{"compound": "Au3In4Sr", "space_group": "P4/mmm", "method": "r2SCAN meta-GGA", "computed band-gap energy (incl. SOC) [eV]": 0.00}
{"compound": "Lu3TlN", "space_group": "Pm-3m", "method": "r2SCAN meta-GGA", "computed band-gap energy (incl. SOC) [eV]": 0.00}
{"compound": "Mg2RhTe", "space_group": "Cmcm", "method": "r2SCAN meta-GGA", "computed band-gap energy (incl. SOC) [eV]": 0.00}
{"compound": "AuCuLa4", "space_group": "Pnma", "method": "r2SCAN meta-GGA", "computed band-gap energy (incl. SOC) [eV]": 0.00}
{"compound": "PbLa4Se3", "space_group": "I4/mmm", "method": "HSE06 hybrid DFT", "computed band-gap energy (incl. SOC) [eV]": 0.00}
{"compound": "Th5Bi3", "space_group": "P63/mcm", "method": "r2SCAN+rVV10", "computed band-gap energy (incl. SOC) [eV]": 0.00}
{"compound": "Pt5Ga", "space_group": "Cmmm", "method": "r2SCAN meta-GGA", "computed band-gap energy (incl. SOC) [eV]": 0.00}
{"compound": "ReOF2", "space_group": "C2/m", "method": "r2SCAN+rVV10", "computed band-gap energy (incl. SOC) [eV]": 0.00}
{"compound": "AlHfMnRu", "space_group": "F-43m", "method": "r2SCAN meta-GGA", "computed band-gap energy (incl. SOC) [eV]": 0.00}
{"compound": "Ag6Br12Re", "space_group": "R-3", "method": "r2SCAN+rVV10", "computed band-gap energy (incl. SOC) [eV]": 0.00}
{"compound": "Be0.375Zn0.625SiN2", "space_group": "Pna21", "system": "random alloy", "method": "HSE06 hybrid DFT", "computed band-gap energy (incl. SOC) [eV]": 5.68, "computed direct band gap [eV]": 5.83, "computed bowing constant of the band gap [eV]": 1.67}
{"compound": "GaMg3Pt2", "space_group": "Fd-3m", "method": "r2SCAN meta-GGA", "computed band-gap energy (incl. SOC) [eV]": 0.00}